DFT results

crystal  symmetry  functional  result
GeHfSiZr  No. 123  PBEsol  cell volume 76.77 Å³; number of formula units Z 1; volume per atom 19.19 Å³
C3Hf4Sn  No. 194  PBEsol  cell volume (16 atoms) 234.8 Å³
Li2PuScSe4  No. 10  r2SCAN  cell volume (8 atoms) 180.4 Å³
BaIn4  No. 139  r2SCAN  cell volume (Z = 2) 303.2 Å³